First-principles data

(20-1)-oriented silver plumbite surface (C2/c), terminated by a half-occupied layer of PbO2 over 2 Ag, PbO2 and 2 Ag by DFT-r2SCAN -> out-of-plane displacement of outer lead atoms (positive away from the slab centre) -0.14 angstrom
Nb5Se4 (I4/m) by r2SCAN, from the Fermi surface -> mean plasma energy ħω_p 3.01 eV
BaPdRhO6 (P312) by r2SCAN + SOC -> mL(Pd) with spins along the c direction 0.009 Bohr magnetons, mL(O) with spins along the c direction 0.008 Bohr magnetons, orbital moment μL of Pd with magnetisation parallel to [1 −1 0] 0.010 Bohr magnetons
LiY2TlO (P4/mmm) by DFT-r2SCAN -> ΔHf -1.6 eV/atom
RhGa6 (C2/c) by DFT-r2SCAN -> perceptual lightness L* 86, a* value 0.00, CIE 1976 b* coordinate 1, C* (CIELAB color) 1
PbSn3S6 (P21/m) by r2SCAN+rVV10 -> principal EFG component Vzz at the Pb site 26.3 ×10²¹ V/m², lead electric field gradient (EFG) asymmetry parameter 0.44
Ra2HgF8 (Immm) by DFT-HSE06 -> largest unsigned sphere-projected magnetic moment among fluorine sites 0.20 Bohr magnetons, largest unsigned sphere-projected magnetic moment among mercury sites 0.15 Bohr magnetons
Sr2CoRhIn4 (Amm2) by DFT-r2SCAN -> B0 48 GPa
GaAl3BAs5 (R3m), +0.75% biaxial strain in the (0001) plane by DD-r2SCANH+SOC -> theoretical Eg^dir 0.817 eV
TaRu2Cu (Fm-3m), on the lattice of TaRu2Al by DFT-r2SCAN -> electronic density of states near the Fermi level (within about 0.2 eV) 1.321 states/eV per atom, average band velocity magnitude at EF 2.869 10⁵ m/s, Drude plasma energy ħω_p averaged over directions 5.330 eV, direction-averaged ρλ 6.585 10⁻¹⁶ Ω m²
SrZn2MnF8 (I-4) by r2SCAN+U -> Zn–F nearest-neighbor distance 1.92 angstrom, Mn–F nearest-neighbor distance 2.24 angstrom, Sr–F nearest-neighbor distance 2.42 angstrom
HgP2 (P43212), interstitial H, in the growth that favours it most by r2SCAN with HSE06 band edges -> E_form (EF at midgap) 1.39 eV
Sc13Ni6In (R-3m) by DFT-r2SCAN -> Sc–Ni nearest-neighbor distance 2.54 angstrom, Sc–In nearest-neighbor distance 3.14 angstrom
BaCo0.75Ni0.25O3 (P63/mmc), statistically disordered mixed crystal by r2SCAN+U -> mean absolute spin magnetic moment within Co atomic spheres 0.92 Bohr magnetons
La3ZnSn2 (Pnma) by DFT-r2SCAN -> Zn–Sn nearest-neighbor distance 2.79 angstrom, La–Zn nearest-neighbor distance 3.07 angstrom, La–Sn nearest-neighbor distance 3.31 angstrom
BaSrCa2Zn (P4/mmm) by rMS-RPBEl -> electronic density of states near the Fermi level (within about 0.2 eV) 1.341 states/eV per atom